Compound; Symmetry; Method; Result
LaAu4Si2; No. 65; r2SCAN; "n(Si 3p) per atom summed over filled states 3.0; silicon 3p band centre (filled states only, Fermi level at zero) -4.17 eV"
Sc5Ag4Au; No. 123; r2SCAN; "n(Sc 3d) per atom summed over filled states 1.9; scandium 3d band centre (filled states only, Fermi level at zero) -1.90 eV; n(Ag 4d) per atom summed over filled states 9.7; silver 4d band centre (filled states only, Fermi level at zero) -5.35 eV; n(Au 5d) per atom summed over filled states 9.6; gold 5d band centre (filled states only, Fermi level at zero) -5.26 eV"
Ba4ScRu3O12; No. 166; r2SCAN; "n(Ba 5p) per atom summed over filled states 5.9; normalized first moment of the occupied Ba 5p projected density of states about the VBM -12.09 eV; n(Sc 3d) per atom summed over filled states 1.3; normalized first moment of the occupied Sc 3d projected density of states about the VBM -3.98 eV; n(Ru 4d) per atom summed over filled states 5.8; normalized first moment of the occupied Ru 4d projected density of states about the VBM -4.30 eV"
Ba3GeO5; No. 160; r2SCAN; "n(O 2p) per atom summed over filled states 5.3; normalized first moment of the occupied O 2p projected density of states about the VBM -1.95 eV"
VMnIrAl; F-43m; r2SCAN; "n(Al 3p) per atom summed over filled states 2.5; aluminum 3p band centre (filled states only, Fermi level at zero) -4.03 eV"
Ra3ZnGe2O8; P-3m1; r2SCAN; "n(Zn 3d) per atom summed over filled states 10; normalized first moment of the occupied Zn 3d projected density of states about the VBM -4.38 eV; n(Ge 4s) per atom summed over filled states 0.5; normalized first moment of the occupied Ge 4s projected density of states about the VBM -6.32 eV; n(Ge 4p) per atom summed over filled states 1.0; normalized first moment of the occupied Ge 4p projected density of states about the VBM -3.23 eV"
CsMnZr6I14; Cmce; r2SCAN+rVV10; "n(Cs 5p) per atom summed over filled states 6.0; normalized first moment of the occupied Cs 5p projected density of states about the VBM -8.98 eV; n(Mn 3d) per atom summed over filled states 5.8; normalized first moment of the occupied Mn 3d projected density of states about the VBM -1.21 eV; n(Zr 4d) per atom summed over filled states 2.9; normalized first moment of the occupied Zr 4d projected density of states about the VBM -2.13 eV"
Co2Sn3Te3; No. 148; r2SCAN; "n(Co 3d) per atom summed over filled states 8.0; normalized first moment of the occupied Co 3d projected density of states about the VBM -1.46 eV; n(Sn 5s) per atom summed over filled states 1.6; normalized first moment of the occupied Sn 5s projected density of states about the VBM -6.85 eV; n(Sn 5p) per atom summed over filled states 2.4; normalized first moment of the occupied Sn 5p projected density of states about the VBM -3.05 eV"
Sr3MgPdO6; No. 167; r2SCAN; "n(Pd 4d) per atom summed over filled states 7.9; normalized first moment of the occupied Pd 4d projected density of states about the VBM -3.58 eV; n(O 2p) per atom summed over filled states 5.2; normalized first moment of the occupied O 2p projected density of states about the VBM -1.88 eV"
Co3Ni13; No. 38; r2SCAN; "n(Co 3d) per atom summed over filled states 7.7; cobalt 3d band centre (filled states only, Fermi level at zero) -3.11 eV; n(Ni 3d) per atom summed over filled states 8.8; nickel 3d band centre (filled states only, Fermi level at zero) -2.43 eV"
C18H14Cl2PdSe2; No. 2; r2SCAN+rVV10; "n(Cl 3p) per atom summed over filled states 5.6; normalized first moment of the occupied Cl 3p projected density of states about the VBM -1.72 eV"
Y2CoPt3Si4; No. 115; r2SCAN; "n(Si 3p) per atom summed over filled states 2.9; silicon 3p band centre (filled states only, Fermi level at zero) -4.20 eV"
Nb3AlC2; P63/mmc; r2SCAN; "n(Nb 4d) per atom summed over filled states 4.1; niobium 4d band centre (filled states only, Fermi level at zero) -3.58 eV; n(Al 3p) per atom summed over filled states 2.1; aluminum 3p band centre (filled states only, Fermi level at zero) -3.06 eV; n(C 2p) per atom summed over filled states 3.2; carbon 2p band centre (filled states only, Fermi level at zero) -4.61 eV"
ScHfGa6; No. 123; r2SCAN; "n(Ga 4p) per atom summed over filled states 2.0; gallium 4p band centre (filled states only, Fermi level at zero) -4.20 eV"
BaAg2GeSeS3; No. 8; r2SCAN+rVV10; "n(Ag 4d) per atom summed over filled states 9.8; normalized first moment of the occupied Ag 4d projected density of states about the VBM -3.97 eV; n(Ba 5p) per atom summed over filled states 6.0; normalized first moment of the occupied Ba 5p projected density of states about the VBM -13.30 eV; n(Ge 4s) per atom summed over filled states 1.2; normalized first moment of the occupied Ge 4s projected density of states about the VBM -11.06 eV"
V6PtSi; No. 200; r2SCAN; "n(V 3d) per atom summed over filled states 4.0; vanadium 3d band centre (filled states only, Fermi level at zero) -1.78 eV; n(Pt 5d) per atom summed over filled states 8.7; platinum 5d band centre (filled states only, Fermi level at zero) -5.02 eV; n(Si 3p) per atom summed over filled states 3.2; silicon 3p band centre (filled states only, Fermi level at zero) -3.85 eV"